AuAg2 (space group #139) / DFT (r2SCAN) / unscreened free-electron (Drude) plasma energy: 8.77 eV / minimum Drude plasma frequency over polarization directions: 8.07 eV / plasmonic quality factor −ε1/ε2 at 633 nm: 8.3 / solar-weighted absorptance of an optically thick sample: 13 % / T_vis of a 10 nm film: 62 % / hyperbolic bandwidth: 0.00 eV
Al3Ga3Zn (space group #176) / DFT (r2SCAN) / size of the Ga NMR quadrupolar coupling CQ: 9.35 MHz / frequency of the uppermost Ga NQR line: 4.89 MHz / EFG tensor eigenvalue Vzz for Al: -0.43 ×10²¹ V/m² / Al quadrupolar asymmetry parameter ηQ: 0.49 / size of the Al NMR quadrupolar coupling CQ: 1.52 MHz / frequency of the uppermost Al NQR line: 0.436 MHz
Al6ScY5 (space group #71) / DFT (r2SCAN) / imaginary part of the interband dielectric function at 3 eV: 15 / imaginary part of the interband dielectric function at 5 eV: 4.6
ThNI (space group P4/nmm), Nd on Th's site / hybrid DFT (HSE06) (remark: 4f levels left out) / transition level (+3/-1) above Ev: 0.78 eV / transition level (+3/-1) below Ec: 2.94 eV
W4Hf9Se (space group #194) / DFT (r2SCAN) / bulk modulus: 141 GPa
MnSc2S4 (space group C2/m) / hybrid DFT (HSE06) / ion-clamped dielectric constant: 6.58 / optical index n: 2.57 / birefringence: 0.147 / sub-gap reflectivity R: 0.193 / high-frequency polarizability α∞: 22.0 Å³ per formula unit
alpha-chromium oxide hydroxide (space group #160) / r2SCAN+U+rVV10 and HSE06 / maximum TSM electromechanical coupling k²: 15.3 % / maximum effective transverse piezoelectric coefficient e31,f: 0.33 C/m² / maximum energy harvesting figure of merit: 1.2 GPa
Y2SiO5(−111)–W(110) interface / r2SCAN+rVV10 / interface distance d_int: 1.78 Å
SnTi2 (space group #194), T = 600 K / DFT (r2SCAN) / median phonon group velocity (heat-carrying modes, κ_max direction): 2.8 km s⁻¹ / median phonon scattering time for heat-carrying modes in the direction of best heat conduction: 2.8 ps
cadmium(II) bromide (space group #166) / r2SCAN+rVV10 / area-normalized exfoliation energy: 12.3 meV/Å^2 / exfoliation energy per atom: 56 meV per atom / ionisation energy of the monolayer: 7.59 eV / electron affinity (EA) of a single layer: 3.61 eV / overall nucleus-to-nucleus thickness of the 2D sheet: 3.14 Å
AuGe4P2 (space group C2/m) / DFT (r2SCAN) / mean first-shell distance at the Ge site: 2.559 Å
Fe2SrO4 (space group #11) / r2SCAN+U / avg. Bader charge (Sr): 1.60 e / avg. Bader charge (Fe): 1.88 e / avg. Bader charge (O): -1.34 e